- Al2MnTe4 (I-42m): PBE+U total spin moment per formula unit 0.00 μB